When Pt3PdSi4 (P2_1/m, #11) is calculated with DFT-PBEsol, the cell volume is 237.0 Å³ and the number of formula units Z is 2.
When Mg2ThBr6 (P3m1) is calculated with r²SCAN+rVV10, the cell volume is 251.4 Å³, the number of atoms in the cell is 9 and the volume per atom is 27.93 Å³.
When KY2FeO6 (R-3) is calculated with CHGNet 0.3.0+D3(BJ) (machine-learned potential), the cell volume (hexagonal axes, Z = 3) is 422.9 Å³.
We ran DFT-PBE on CoRhIn2 (P4/mmm, #123) and found that its cell volume is 64.88 Å³ and its number of formula units Z is 1.
We ran DFT-r2SCAN on GaSiO3 (C2/c, #15) and found that its cell volume (40 atoms) is 602.0 Å³.
When CuGeNO (Pmmn) is calculated with MACE-MPA-0 (machine-learned potential) (remark: doubtful: it relaxed to a cell whose proportions differ from the given one's by over 8%), the cell volume (8 atoms) is 86.34 Å³.
When HgGeBr2 (R3m, #160) is calculated with r²SCAN+rVV10, the cell volume (hexagonal axes, 12 atoms) is 368.4 Å³.
When Mn3Sn (P6_3/mmc, #194) is calculated with DFT-PBEsol, the cell volume is 106.0 Å³ and the number of formula units Z is 2.
When Tl2Cu2SnTe4 (Fmm2, #42) is calculated with DFT-r2SCAN, the cell volume (Z = 4) is 1051 Å³ and the volume per atom is 29.20 Å³.
When Zr4PdPtNi2Si4 (Pm) is calculated with DFT-HSE06, the cell volume is 208.7 Å³, the number of formula units Z is 1 and the volume per atom is 17.39 Å³.
When monoclinic TlGaSe2 (C2/c) is calculated with RPBE (remark: it relaxed far from the starting structure), the cell volume is 2132 Å³ and the number of atoms in the cell is 64.
When Pd2Cu2Zn (I4/mmm, #139) is calculated with DFT-PBEsol, the cell volume (Z = 2) is 129.2 Å³.
We ran DFT-HSE06 on NbNi (P4/mmm, #123) and found that its cell volume is 27.81 Å³, its number of atoms in the cell is 2 and its volume per atom is 13.90 Å³.
We ran DFT-r2SCAN on MnP-type MoAs and found that its cell volume is 130.1 Å³, its number of atoms in the cell is 8 and its volume per atom is 16.26 Å³.
When Ta4Mo (R-3m) is calculated with PET-OMat-S (machine-learned potential), the cell volume (hexagonal axes, 15 atoms) is 265.6 Å³ and the volume per atom is 17.71 Å³.
When Li2MgCdAs2 (P-4m2, #115) is calculated with DFT-HSE06, the cell volume is 120.3 Å³ and the number of formula units Z is 1.
We ran DFT-r2SCAN on PbHfO3 (I4/m, #87) and found that its cell volume (40 atoms) is 680.8 Å³.
We ran DFT-r2SCAN on wurtzite CdTe (P6_3mc, #186) and found that its cell volume (4 atoms) is 141.1 Å³ and its volume per atom is 35.28 Å³.
When ordered Rb0.5K0.5NbO3 (I4mm, #107) is calculated with TM, the cell volume is 266.8 Å³, the number of atoms in the cell is 20 and the volume per atom is 13.34 Å³.
We ran DFT-r2SCAN on TlYbBr3 (Pm-3m) (remark: doubtful: two programs disagree under PBEsol) and found that its cell volume is 173.0 Å³ and its number of atoms in the cell is 5.
When L12 PdAu3 (Pm-3m) is calculated with DFT (LDA), the cell volume (Z = 1) is 64.29 Å³.
When TaCo2Al (P4/mmm) is calculated with SevenNet-l3i5 (machine-learned potential) (remark: doubtful: it relaxed to a cell whose proportions differ from the given one's by over 8%), the cell volume is 52.03 Å³ and the number of atoms in the cell is 4.
We ran HSE06+D3 on La4HF3Cl8 (Imm2, #44) and found that its cell volume (Z = 2) is 774.8 Å³.
We ran r²SCAN+U on ordered Hf0.2Ti0.8O2 (P-42_1m, #113) and found that its cell volume (30 atoms) is 326.1 Å³.
We ran rev-vdW-DF2 on 1T-NbSe2 and found that its cell volume (Z = 1) is 65.80 Å³.
When Mn2FeRh3Sb2 (P-4m2, #115) is calculated with DFT-r2SCAN, the cell volume (8 atoms) is 119.5 Å³.
When AcRhH6 (R-3m, #166) is calculated with PET-OMat-S+D3(BJ) (machine-learned potential), the cell volume (hexagonal axes) is 222.6 Å³ and the number of atoms in the cell is 24.
When AgCuIn2Te2Se2 (C2) is calculated with r²SCAN+rVV10, the cell volume (Z = 2) is 457.9 Å³.
We ran DFT-r2SCAN on SnHgS2 (P-3m1, #164) and found that its cell volume (Z = 1) is 106.9 Å³.
When beta-AuSe (C2/m) is calculated with optB88-vdW, the cell volume (Z = 4) is 189.9 Å³ and the volume per atom is 23.73 Å³.
We ran DFT-r2SCAN on PbGe5SiC (Pmm2, #25) and found that its cell volume is 168.7 Å³ and its number of atoms in the cell is 8.
When Ca2Co3Ag (R-3m) is calculated with MACE-MPA-0 (machine-learned potential), the cell volume (hexagonal axes) is 312.0 Å³, the number of formula units Z is 3 and the volume per atom is 17.33 Å³.